When FeCu₄ [R3̄m] is calculated with r²SCAN (remark: other calculations of this phase find no net moment), the net magnetic moment is 2.83 μB/formula unit.

When BeAl2C2 [P3m1] is calculated with r²SCAN, the magnetic moment per formula unit is 0.00 μB.

We ran r2SCAN+U+rVV10 on MnGaO₃ [C2/m] and found that its net moment is 0.00 μB/formula unit.

When LiNi2O4 [R-3m] is calculated with r2SCAN+U, the net magnetic moment is 0.00 μB per formula unit.

When SrCaO₂ [Pmmn] is calculated with r2SCAN+rVV10, the net magnetic moment per f.u. is 0.00 μB.

When CuAlTe2 [I-42d] is calculated with HSE, the total spin moment is 0.00 μB/formula unit.

We ran r2SCAN+rVV10 on K₃Pb₃Sn₂SiH₃ [P31m] and found that its magnetic moment per formula unit is 0.00 μB.

When CsHgTl [C2/m] is calculated with r²SCAN, the net magnetic moment is 0.00 μB/formula unit.

When Rh₄Co [I4/m] is calculated with HSE (remark: another spin order may be lower), the net magnetisation is 3.8 μB per formula unit.

We ran GGA-PBEsol on W₃Co₃Ge₂Si [P6̄2m] (remark: another spin order may be lower) and found that its total spin moment is 2.15 μB per formula unit.

We ran r²SCAN on Li₇In₂ [P3̄m1] and found that its magnetic moment is 0.00 μB/formula unit.

When B2 LiMg [Pm3̄m] is calculated with GGA-PBEsol, the net magnetic moment is 0.00 μB per formula unit.